According to r2SCAN meta-GGA, rhombohedral GaAlAsSb [R3m] (under biaxial strain of -1% in the (0001) plane) has an out-of-plane strain ε_⊥ for the (0001) orientation of 0.482 %.

At the r2SCAN+rVV10 level, trigonal HfZrNbTe6 [P3m1] (under biaxial strain of -1.6% in the (0001) plane) shows an out-of-plane strain ε_⊥ for the (0001) orientation of 0.992 %.